First-principles data

ordered Ba0.8Sr0.2Te (space group R-3m), p-type carriers by r2SCAN + spin-orbit coupling => highest power factor over relaxation time (300 K) 5.6 ×10¹⁰ W/(m K² s)